Computed values

Q: What does r2SCAN give for Al3CoZr in Pnma?
A: The plasma frequency is 3.01 eV, the root mean square (RMS) electron velocity on the Fermi surface is 3.04 ×10⁵ m/s, the ρλ is 17.3 ×10⁻¹⁶ Ω m², the smallest intraband plasma frequency is 2.06 eV, the ωp,max is 4.25 eV and the product of bulk resistivity and mean free path (ρ0λ) along the optimal axis is 8.86 ×10⁻¹⁶ Ω m².

Q: What does r2SCAN+rVV10 give for ordered TlSn0.5Ge0.5I3 in P4mm?
A: The energy above the hull (EAH) is 90 meV atom⁻¹, the energy of cohesion is 2.55 eV per atom, the mass density is 5.15 g/cm³ and the formation enthalpy with spin-orbit coupling is -0.409 eV per atom.

Task: estimate the r2SCAN result for the (110) surface of NbMnCoGa in F-43m (4.2 Å film) (remark: doubtful: it includes the strain energy of another functional's geometry).
Answer: surface energy 1.84 J m⁻²

Task: estimate the r2SCAN result for the (010) Al3Fe2Si3 surface in P21/c (outermost layer Al, subsurface Fe4Al4Si6).
Answer: E_vac − EF 4.50 eV

Task: estimate the r2SCAN+SOC result for electrons in NbOI3 in C2 (remark: The undoped crystal's own electrons and holes change the coefficient by 10 μV/K or more up to 10¹⁸ per cm³ at 600 K and up to 10¹⁹ at 900 K, and the second set's often at heavier doping and lower temperature too. Those values, of which some even have their sign reversed, hang on the gap, and on giving electrons and holes the same relaxation time. r2SCAN usually makes a gap too narrow. HSE06 gives these bands a gap of 1.42 eV).
Answer: thermopower S with 1e+18 carriers/cm³ at 300 K -707 uV/K, thermopower S with 1e+19 carriers/cm³ at 300 K -508 uV/K, thermopower S with 1e+20 carriers/cm³ at 300 K -309 uV/K and thermopower S with 1e+21 carriers/cm³ at 300 K -106 uV/K

Task: estimate the r2SCAN result for SnZr2N in P63/mmc.
Answer: elastic stiffness constant C11 232 GPa, elastic stiffness constant C12 85.3 GPa, elastic stiffness constant C13 113 GPa, elastic stiffness constant C33 257 GPa and elastic stiffness constant C44 92.0 GPa

Task: estimate the r2SCAN+U and HSE06 result for K2MnF5·H2O in P21/m.
Answer: high-frequency dielectric constant 2.07, ionic contribution to the dielectric constant 3.81, index of refraction (n) 1.44, birefringence 0.009, sub-bandgap reflectance 0.033 and electronic polarisability 9.23 Å³ per formula unit
As measured, it has a refractive index of 1.431 (single crystal, at 486 nm, greatest principal value).

Q: What does r2SCAN give for the (010) Ga5Co6Ge surface in Cmmm (12.1 Å thick)?
A: The electronic DOS in a window of about ±0.2 eV centered on the Fermi energy is 0.508 states/eV per atom, the spin polarization near the Fermi level is 10.65 % and the largest local spin magnetic moment μ_spin is 0.959 μB.

Q: What does HSE06+SOC give for holes in Cu2ZnGeTe3S in Cm?
A: The thermopower S with 1e+18 carriers/cm³ at 900 K is 5 uV/K, the thermopower S with 1e+19 carriers/cm³ at 900 K is 319 uV/K, the thermopower S with 1e+20 carriers/cm³ at 900 K is 233 uV/K and the thermopower S with 1e+21 carriers/cm³ at 900 K is 120 uV/K.

Q: What does r2SCAN give for the (103) Al5Cu2Ca surface in Immm (outermost layer Cu, subsurface 2 Al)?
A: The shift of the outer Cu atoms toward the vacuum, relative to the slab midplane is -0.23 Å.

Q: What does r2SCAN give for AlFe3Sc2 in P63/mmc?
A: The average Bader volume of Sc is 11.4 Å^3, the average Bader volume of Fe is 18.4 Å^3 and the average Bader volume of Al is 13.7 Å^3.

Task: estimate the r2SCAN result for Y2Ir2In in Immm.
Answer: shortest Ir–Ir distance 2.56 Å, first-neighbor distance r(Ir–In) 2.75 Å and first-neighbor distance r(Y–Ir) 2.97 Å

Task: estimate the r2SCAN result for TaHf3Sc3N8 in R-3m.
Answer: unscreened Drude ħω_p 4.77 eV, ħω of the lowest plasmon 1.79 eV, optical transparency window width ΔE above the plasmon 0.99 eV, solar absorptivity of the opaque material 54 %, T_lum (film thickness 10 nm) 90 % and width of the hyperbolic region 0.00 eV

Q: What does PBEsol give for GaPd2Ta in P4/mmm?
A: The frequency of the lowest Γ-point optical mode (negative values denote imaginary frequencies) is 105.6 cm⁻¹, the ab-plane electron-phonon resistivity at 300 K is 17.14 μΩ-cm, the e-ph resistivity at 300 K (I ∥ c) is 17.75 μΩ-cm, the dimensionless electron–phonon coupling λel-ph is 0.518 and the electronic mean free path at T = 300 K is 6.413 nm.

Task: estimate the HSE06 result for V2NiBiO8 in P-3m1.
Answer: maximum absolute site-projected moment within Ni spheres 1.77 μB and maximum absolute site-projected moment within O spheres 0.15 μB

Task: estimate the r2SCAN result for Ga2Au3Sr2 in Cmcm.
Answer: maximum ρλ over the transport axes 28.4 ×10⁻¹⁶ Ω m²